DFT results

r2SCAN+U predicts that Y3MoO6 (space group R-3) (for T = 300 K) has a 50% quantile of the κL-weighted phonon frequency distribution for a 100 nm grain size of 92 cm⁻¹ and a 90% quantile of the κL-weighted phonon frequency distribution for a 100 nm grain size of 207 cm⁻¹.

r2SCAN+rVV10 predicts that Pd(001) on Sr2TiO4(001) (K2NiF4 structure) (remark: this method failed a lab check: a work of adhesion's change between two substrates) has a work of separation (WoS) of 1.24 J/m2, an effective work of adhesion min(W_sep, 2γ_metal) of 1.24 J/m2 and an equilibrium contact angle of 114 deg.